Crystal  Space group  Case  Theory  Calculated band gap [eV]
Ca2PtRhF8  C2/m  -  HSE06  2.08
In₃Al₃P₄As₂  P3m1, trigonal  (0001) in-plane biaxial strain of +2%  HSE06  1.70
TiFe₂Al  P4/mmm, tetragonal  (100) in-plane biaxial strain of -0.75%  vdW-DF2  0.00
Ti₂Mo₈AlNi  P1̄, triclinic  at p = 6 GPa  HISS  0.00